Simulation summary

r²SCAN gives orthorhombic Co$_{5}$Ni$_{6}$Ir (Immm) a ρλ along the worst axis of 9.27 ×10⁻¹⁶ Ω m² and a degree of transport spin polarisation of 37 %.
r²SCAN gives monoclinic HfTi$_{2}$Ni$_{2}$Pd$_{2}$As$_{4}$ (Pm) a ρλ along the worst axis of 278 ×10⁻¹⁶ Ω m².
r²SCAN predicts that tetragonal Pd$_{5}$CdAs (P4/mmm) has a ρλ along the worst axis of 17.7 ×10⁻¹⁶ Ω m².
r²SCAN gives tetragonal CaLaMgZn (P4mm) a ρλ along the worst axis of 24.7 ×10⁻¹⁶ Ω m² and a degree of transport spin polarisation of -11 %.